SrYCuSe2S [Cmcm] by r²SCAN -> elastic tensor component C11 124 GPa, elastic tensor component C12 35.2 GPa, elastic tensor component C13 26.7 GPa, elastic tensor component C22 88.8 GPa, elastic tensor component C23 36.0 GPa, elastic tensor component C33 114 GPa
Y8C3Se3S [R-3m] by r²SCAN -> interband part of Im ε(ω) at a photon energy of 0.5 eV 20, interband part of Im ε(ω) at a photon energy of 0.75 eV 11, interband part of Im ε(ω) at a photon energy of 1 eV 7.9, interband part of Im ε(ω) at a photon energy of 1.25 eV 6.5, interband part of Im ε(ω) at a photon energy of 1.5 eV 4.4, interband part of Im ε(ω) at a photon energy of 2 eV 8.5
MnPd9In2 [P4/mmm] by r²SCAN (remark: metallic, and in good metals electrons carry most of the heat) -> ratio of bulk modulus to shear modulus 3.48, longitudinal wave speed cL 4.50 km/s, speed of sound (transverse waves) 2.05 km/s, mean sound speed 2.31 km/s, Debye characteristic temperature 275 K, glass limit of κ_lat 0.77 W/m-K
boron carbide (B13C2) by r²SCAN (remark: metallic, and in good metals electrons carry most of the heat) -> electronic thermal conductivity κe at room temperature estimated using the Wiedemann-Franz law 16 W/m-K, ratio of bulk modulus to shear modulus 1.40, longitudinal wave speed cL 13.5 km/s, speed of sound (transverse waves) 8.19 km/s, mean sound speed 9.05 km/s, Debye characteristic temperature 1381 K, glass limit of κ_lat 4.4 W/m-K